Simulation summary

As2 Cd2 Pb1 (space group P-3m1, trigonal)
functional: r²SCAN+rVV10
E<sub>f</sub>: -0.2 eV atom⁻¹

O1 Rb2 Sb2 Se3 (space group P1, triclinic)
functional: PBEsol+D3(BJ)
remark: doubtful: it includes the strain energy of another functional's geometry
E<sub>f</sub>: -0.8 eV atom⁻¹

Al3 As3 In1 N1 (space group P3m1, trigonal)
functional: DFT-PBEsol
E<sub>f</sub>: -0.2 eV atom⁻¹

ordered MoS<sub>0.5</sub>Te<sub>1.5</sub> (space group P-3m1, trigonal)
functional: DFT (LDA)
remark: doubtful: it includes the strain energy of another functional's geometry
E<sub>f</sub>: -0.4 eV atom⁻¹

Sc4Hf4C6Bi (space group P2/m)
functional: DFT-r2SCAN
E<sub>f</sub>: -0.9 eV atom⁻¹

Mg2CdAu3Zn2 (space group Immm)
functional: vdW-DF3-opt1
E<sub>f</sub>: -0.3 eV atom⁻¹

CsRbNiCl4 (space group P21/m)
functional: r²SCAN+U+rVV10
E<sub>f</sub>: -1.7 eV atom⁻¹

Ca2 Co1 Sn5 (space group I-42d, tetragonal)
functional: DFT-r2SCAN
E<sub>f</sub>: -0.2 eV atom⁻¹

Cu1 Ge1 Se4 Sn2 (space group Pm, monoclinic)
functional: DFT-HSE06
remark: doubtful: it includes the strain energy of another functional's geometry
E<sub>f</sub>: -0.3 eV atom⁻¹

HfTa3Ni2 (space group Fmm2)
functional: DFT-r2SCAN
E<sub>f</sub>: -0.2 eV atom⁻¹

Ga4 La1 Ti2 (space group I4/mmm, tetragonal)
functional: DFT-r2SCAN
E<sub>f</sub>: -0.6 eV atom⁻¹

Am1 B2 F8 (space group C2/m, monoclinic)
functional: DFT-r2SCAN
E<sub>f</sub>: -3.3 eV atom⁻¹

Hf4 N1 O1 (space group P2<sub>1</sub>/c, monoclinic)
functional: DFT-r2SCAN
E<sub>f</sub>: -1.6 eV atom⁻¹

Ag1 Au2 Br6 Na1 (space group P1, triclinic)
functional: r²SCAN+rVV10
E<sub>f</sub>: -0.5 eV atom⁻¹

Hf2 N2 Se1 (space group P6<sub>3</sub>/mmc, hexagonal)
functional: DFT-r2SCAN
E<sub>f</sub>: -1.9 eV atom⁻¹

Os2B3 (space group P63/mmc)
functional: DFT-r2SCAN
E<sub>f</sub>: -0.3 eV atom⁻¹

Cl5 Cs1 K2 Pb1 (space group Immm, orthorhombic)
functional: r²SCAN+rVV10
E<sub>f</sub>: -2.0 eV atom⁻¹

Cr1 F6 Fr3 (space group Fm-3m, cubic)
functional: r²SCAN+U
E<sub>f</sub>: -3.0 eV atom⁻¹

HfTa2Zr3GaBi2 (space group Amm2)
functional: DFT (LDA)
E<sub>f</sub>: -0.2 eV atom⁻¹

Cu2 O4 Ti1 (space group C2/m, monoclinic)
functional: r²SCAN+U
E<sub>f</sub>: -1.7 eV atom⁻¹

Al2 Cu3 Ni2 Pt3 (space group Pm, monoclinic)
functional: DFT-r2SCAN
E<sub>f</sub>: -0.3 eV atom⁻¹

Co1 Cr1 Fe1 O4 (space group P4<sub>1</sub>, tetragonal)
functional: r²SCAN+U
E<sub>f</sub>: -1.9 eV atom⁻¹

Ga1 In2 Ir2 Pd1 (space group I4mm, tetragonal)
functional: MS0
E<sub>f</sub>: -0.3 eV atom⁻¹

cubic perovskite SrNbO<sub>3</sub>
functional: RPA@r²SCAN
E<sub>f</sub>: -3.0 eV atom⁻¹